Formula; Space group; Case; Theory; Remark; Result
CuGaS2; Pmn21; electrons; r2SCAN + spin-orbit coupling; The undoped crystal's own electrons and holes change the coefficient by 10 μV/K or more up to 10¹⁸ per cm³ at 300 K, up to 10¹⁹ at 600 K and up to 10¹⁹ at 900 K, and the second set's often at heavier doping and lower temperature too. Those values hang on the gap, and on giving electrons and holes the same relaxation time. r2SCAN can close a real gap. HSE06 gives these bands a gap of 0.73 eV; "Seebeck coefficient α for a doping density of 1e+18/cm³ at 300 K -54 μV K⁻¹; Seebeck coefficient α for a doping density of 1e+19/cm³ at 300 K -79 μV K⁻¹; Seebeck coefficient α for a doping density of 1e+20/cm³ at 300 K -31 μV K⁻¹"
ZrPtAl2; Pnma; -; DFT-r2SCAN; -; ΔHf -0.94 eV/atom
tetragonal barium metatitanate; -; aluminum incorporated on the titanium sublattice, at the allowed chemical potentials that minimize its formation energy; r2SCAN with HSE06 band edges; By its imaginary polar vibration the perfect crystal would distort at 0 K, and these numbers are for the undistorted form; defect formation energy ΔHD,q (q = -1, EF = EV) 2.01 eV
cubic ye'elimite (tetracalcium trialuminate sulfate); -; -; DFT-r2SCAN; -; "absolute value of eQV_zz/h at the aluminum nucleus 2.35 MHz; highest Al NQR frequency 0.706 MHz; S-site Vzz 0.00 ×10²¹ V/m²"
tetragonal MgMnSe2; P-4m2, tetragonal; -; r2SCAN+rVV10; -; "shear modulus 15.8 GPa; tensile modulus 43.0 GPa; Poisson ratio 0.36; density 3.89 g/cm³; bulk modulus under hydrostatic loading 52.5 GPa; AU 1.0"
hexagonal Ti2InN(0001)/cubic silicon(100) contact; -; -; r2SCAN+rVV10 with HSE06 band edges; this method failed a lab check: a barrier's change between two metals on one substrate; "n-type barrier height 0.543 eV; p-type barrier height 0.573 eV"
monoclinic La4PdRu; C2/c, monoclinic; -; DFT-r2SCAN; -; "unscreened plasma frequency 2.75 eV; rms electron group velocity at EF 2.90 ×10⁵ m/s; bulk resistivity × electron mean free path 20.0 ×10⁻¹⁶ Ω m²; smallest intraband plasma frequency 2.21 eV; ωp,max 3.11 eV; electrical resistivity times electron mean free path (ρ·λ) for transport along the best axis 15.9 ×10⁻¹⁶ Ω m²"
monoclinic EuO7Si2Y; C2, monoclinic; -; DFT-r2SCAN; -; "⟨q_Bader⟩(Eu) 2.18 e; ⟨q_Bader⟩(Y) 2.31 e; ⟨q_Bader⟩(Si) 3.33 e; ⟨q_Bader⟩(O) -1.59 e"